Simulation summary

TaNb2 in I4/mmm
functional: r2SCAN
distance to the convex hull: 4 meV atom⁻¹
cohesion energy: 6.94 eV atom⁻¹
density of states at the Fermi level: 1.31 per eV per atom
bare linear specific-heat coefficient γb: 9.27 mJ/(mol K²)
crystal density: 11.27 g/cm^3
formation enthalpy with spin-orbit coupling: -0.003 eV atom⁻¹

PmPd4Ag in F-43m
functional: a learned potential, quasi-harmonic to first order, at constant pressure, on a structure that the potential relaxed and DFT didn't
heat capacity at constant pressure at 300 K by a learned potential: 147.6 J/(mol K)

Ti6Co2Rh in Immm
functional: r2SCAN
distance to the convex hull: 94 meV atom⁻¹
cohesion energy: 5.09 eV atom⁻¹
density of states at the Fermi level: 0.88 per eV per atom
bare linear specific-heat coefficient γb: 18.72 mJ/(mol K²)
crystal density: 6.21 g/cm^3

rock-salt LaTe in Fm-3m
functional: ab initio molecular dynamics (r²SCAN, at a learned potential's melting point)
melting enthalpy ΔHm from first-principles molecular dynamics: 74.4 kJ/mol
volume change on melting: 11.2 %
volume per atom of the crystalline phase at the predicted melting temperature (DFT-MD): 38.14 Å³ per atom
DFT-MD liquid density ρL at the computed Tm: 5.22 g/cm^3
liquid-phase diffusion constant ⟨D⟩ averaged over all atoms at the computed melting point, from DFT-MD: 3.6 10⁻⁵ cm²/s
electronic DOS at EF of the melt from ab initio molecular dynamics at the calculated melting temperature: 0.94 per eV and atom